DFT results

Task: estimate the r²SCAN+rVV10 with HSE06 band edges result for F on Se's site in KAgHfTe2Se (P21/m).
Answer: E(+/0) - E_VBM 0.59 eV and E_CBM - E(+/0) 0.03 eV

Task: estimate the r²SCAN+rVV10 with HSE06 band edges result for Ga vacancy in Cu2InGaTe2Se2 (C2) (remark: further charges may be stable).
Answer: E(-/2-) - E_VBM 0.32 eV and E_CBM - E(-/2-) 0.66 eV

Task: estimate the HSE06 hybrid DFT result for the H interstitial (H_i) in Be2TeS (I-42d).
Answer: E(+/-) - E_VBM 1.28 eV and E_CBM - E(+/-) 1.71 eV

Q: What does r²SCAN with HSE06 band edges give for Sb on Te's site in Y6TeO12 (R-3) (remark: further charges may be stable)?
A: The E(0/-) - E_VBM is 1.08 eV and the E_CBM - E(0/-) is 3.67 eV.